Calculated properties

Q: What does DFT (r2SCAN) give for hexagonal NiCo2Sn2 (P-6m2) (remark: not the ground state)?
A: The mean atomic volume is 15.5 Å3/atom.

Task: estimate the r²SCAN+U result for orthorhombic SnVF4 (Cmmm).
Answer: Curie temperature (Tc) 9.2 K, mean-field critical temperature 21 K, θ_CW 21 K, magnon bandwidth W 6.9 meV, spin stiffness D 5.7 meV Å² and exchange stiffness constant 0.07 pJ/m